HfCoSi₂ (Pmma) / SevenNet-l3i5 (machine-learned potential) / cell volume 120.5 Å³ / number of formula units Z 2